DFT results

When Au2InRh (P4/mmm, No. 123) is calculated with DFT-r2SCAN, the bare plasma frequency ωpl is 4.98 eV, the RMS Fermi velocity is 8.63 ×10⁵ m/s, the ρλ is 18.1 ×10⁻¹⁶ Ω m², the ωp,min is 2.69 eV, the maximum plasma energy ħω_p is 5.79 eV and the ρλ product along the best axis is 13.8 ×10⁻¹⁶ Ω m².

We ran r2SCAN+rVV10 on GeKS4Tb (P21, No. 4) (at 600 kelvin) and found that its size of cubic forces relative to harmonic forces in per cent for classical thermal motion is 26, its percentage contribution of four-phonon processes to the scattering of heat-carrying phonons is 18 and its percent of lattice heat conduction due to interband phonon tunneling is 28.